DFT results

At the DFT (r2SCAN) level, a dilute Cu solute in Ti8C3N4 (R-3m) shows a volume change per Cu solute atom of 9.2 Å^3 and a change in heat of solution ΔH_sol on going from the elemental reference to saturation of 0.00 eV.